r2SCAN with HSE06 band edges run on SrLa2O4 (Fd-3m), substitutional Cl on the O site, under the most favorable growth conditions for the defect (remark: further charges may be stable) finished: defect formation energy at mid-gap = -0.86 eV